Task: estimate the r²SCAN+rVV10 result for YPS4 (P-1).
Answer: in-plane electron effective mass 0.80 m0, conduction-band density-of-states effective mass 1.8 m0, N<sub>C</sub> (300 K) 6.1e+19 cm^-3, energy separation between the two lowest conduction bands 0.43 eV, effective mass (holes) 2.0 m0 and in-plane m<sub>h</sub>* 1.9 m0

Q: What does r²SCAN+rVV10 give for Cl<sub>2</sub>O<sub>2</sub>Zn (P-1, no. 2)?
A: The in-plane electron effective mass is 9.5 m0, the conduction-band density-of-states effective mass is 14 m0, the N<sub>C</sub> (300 K) is 1.3e+21 cm^-3, the energy distance to the next-lowest conduction band with the same spin orientation is 0.02 eV, the effective mass (holes) is 25 m0 and the in-plane m<sub>h</sub>* is 19 m0.

Task: estimate the r²SCAN+rVV10 result for NbSe2Br2 (P-1).
Answer: in-plane electron effective mass 1.0 m0, conduction-band density-of-states effective mass 2.7 m0, N<sub>C</sub> (300 K) 1.1e+20 cm^-3, energy separation between the two lowest conduction bands 0.58 eV, effective mass (holes) 2.2 m0 and in-plane m<sub>h</sub>* 3.6 m0

Q: What does r²SCAN+rVV10 give for Hf2TiSe6 (C2/m)?
A: The in-plane electron effective mass is 0.44 m0, the conduction-band density-of-states effective mass is 1.5 m0, the N<sub>C</sub> (300 K) is 4.5e+19 cm^-3, the energy separation between the two lowest conduction bands is 0.44 eV, the effective mass (holes) is 0.29 m0 and the in-plane m<sub>h</sub>* is 0.20 m0.

Q: What does r²SCAN+rVV10 give for ScAlSe3 (Ama2)?
A: The in-plane electron effective mass is 0.66 m0, the conduction-band density-of-states effective mass is 2.4 m0, the N<sub>C</sub> (300 K) is 9.4e+19 cm^-3, the energy separation between the two lowest conduction bands is 0.05 eV, the effective mass (holes) is 0.60 m0 and the in-plane m<sub>h</sub>* is 0.41 m0.

Q: What does r²SCAN+U+rVV10 give for AgCo<sub>2</sub>F<sub>12</sub> (silver cobalt fluoride) (P-1, no. 2)?
A: The in-plane electron effective mass is 2.8 m0, the conduction-band density-of-states effective mass is 2.9 m0, the N<sub>C</sub> (300 K) is 1.3e+20 cm^-3, the energy distance to the next-lowest conduction band with the same spin orientation is 0.56 eV, the energy offset to the CBM of the other spin channel is 0.17 eV and the effective mass (holes) is 8.3 m0.

Task: estimate the r²SCAN+rVV10 result for KMgAsO4·6H2O (Pmn21).
Answer: in-plane electron effective mass 0.52 m0, conduction-band density-of-states effective mass 0.52 m0, N<sub>C</sub> (300 K) 9.3e+18 cm^-3, energy separation between the two lowest conduction bands 1.14 eV, effective mass (holes) 27 m0 and in-plane m<sub>h</sub>* 28 m0

Task: estimate the r²SCAN+rVV10 result for FGaS (Pmn2<sub>1</sub>, no. 31).
Answer: in-plane electron effective mass 0.34 m0, conduction-band density-of-states effective mass 0.43 m0, N<sub>C</sub> (300 K) 7e+18 cm^-3, energy separation between the two lowest conduction bands 0.50 eV, effective mass (holes) 1.7 m0 and in-plane m<sub>h</sub>* 4.6 m0

Q: What does r²SCAN+rVV10 give for titanium(IV) hydrogen phosphate (P2<sub>1</sub>/c, no. 14)?
A: The in-plane electron effective mass is 5.7 m0, the conduction-band density-of-states effective mass is 15 m0, the N<sub>C</sub> (300 K) is 1.4e+21 cm^-3, the energy separation between the two lowest conduction bands is 0.00 eV, the effective mass (holes) is 4.7 m0 and the in-plane m<sub>h</sub>* is 3.2 m0.